Sc2BAl3N6 (Cm) by revTPSS -> theoretical band gap 1.87 eV
orthorhombic cesium lead bromide by DFT-PBE -> mass per unit volume 4.76 g/cm3, E_compound − E_competing phases -17 meV/atom, cohesive energy 2.89 eV per atom; vs experiment: density = 4.86 g/cm³ (orthorhombic)
TaPdSi (tantalum palladium silicide) (Pnma) by DFT-r2SCAN -> mass per unit volume 11.70 g/cm3, E_compound − E_competing phases 35 meV/atom, cohesive energy 6.20 eV per atom, DOS(EF) 0.52 per eV per atom
double perovskite Cs2TlAgCl6 by DFT (LDA) -> TDDFT absorption depth at 30.4 nm 42.7 nm, TDDFT absorption depth at 58.4 nm 12.8 nm, reflectance at a wavelength of 30.4 nm from time-dependent density functional theory 0.34 %, reflectance at a wavelength of 58.4 nm from time-dependent density functional theory 7.9 %, absorption length ratio L_abs(30.4 nm)/L_abs(58.4 nm) 3.3
titanium trialuminide (Cmmm) by DFT (LDA) -> volume per atom 15.3 Å³/atom
LiRhO2 (R-3m), on the lattice of LiCoO2 by DFT-PBEsol -> mean distance to the closest neighbouring atom 1.986 Å, average distance from the Rh site to its 6 nearest neighbors 2.001 Å
Nb4C3 (R-3m) by DFT-r2SCAN -> magnetization M 0.00 μB per atom
ScVB4 (scandium vanadium boride) (P6/mmm) by DFT-r2SCAN -> volume per atom 8.8 Å³/atom
WReSe4 (tungsten rhenium selenide) (Cm), two-dimensional structure, 2 layers by optB88-vdW -> cleavage energy 0.42 J m-2
antiperovskite MgCNi3, +2% biaxial strain in the (001) plane, other dimensions held by DFT-PBE -> D(E) averaged from about 0.2 eV below to about 0.2 eV above EF 0.895 states/eV per atom, strain energy per atom 10.83 meV/atom, ⟨σ∥⟩ (tension positive) 7.444 GPa
Cu3Pt (Pm-3m), Pd substituting for Cu, 1 in 24 by MACE-MPA-0 (machine-learned potential) -> substitution energy 0.09 eV
LaBiTe3 (C2/m) by r2SCAN+rVV10 -> E_form -0.97 eV per atom
Sr2AlSn5 intermetallic (P4/mmm) by DFT-r2SCAN -> planar-surface αs 19 %, LSPR quality factor −ε′/ε″ (λ = 532 nm) 1.54, reflectance at 532 nm 80 %, daylight transmittance at a film thickness of 10 nm 18 %, reflectance difference between polarizations at 532 nm 5 points
Li2MgPt intermetallic (F-43m) by DFT-PBE -> magnetization M 0.00 μB per atom
Sr4Fe2Ru2O11 (strontium iron ruthenium oxide) (I4/mmm) by r2SCAN+U -> mass per unit volume 5.71 g/cm3, E_compound − E_competing phases 87 meV/atom
rock-salt lead telluride (Fm-3m) by DFT (LDA) (remark: doubtful) -> thermodynamic Grüneisen parameter γth at room temperature 1.988; vs experiment: Grüneisen parameter = 2 (approximate value)
LaYN2 (lanthanum yttrium nitride) (R-3m) by DFT-r2SCAN -> r2SCAN-calculated ε_inf 11.09
BaCdO2 (barium cadmium oxide) (Pnma) by DFT-r2SCAN -> mass per unit volume 6.91 g/cm3, E_compound − E_competing phases -41 meV/atom, cohesive energy 4.25 eV per atom
Ca2YNbO6 (calcium yttrium niobium oxide) (R3) by r2SCANh -> theoretical band gap 5.29 eV
KNbS3 (Cmc21) by DFT-HSE06 -> magnetization M 0.00 μB per atom
LiNbNCl (P-6m2) by DFT-r2SCAN -> D(E) averaged from about 0.2 eV below to about 0.2 eV above EF 0.474 states/eV per atom
Na2PtSe2 (Cmc21) by DFT-HSE06 -> theoretical band gap 1.80 eV
PdPtI8 (palladium platinum iodide) (Cmmm) by rev-vdW-DF2 -> volume per atom 33.5 Å³/atom
Ba3SrNb2O9 (P321) by DFT-r2SCAN -> theoretical band gap 3.53 eV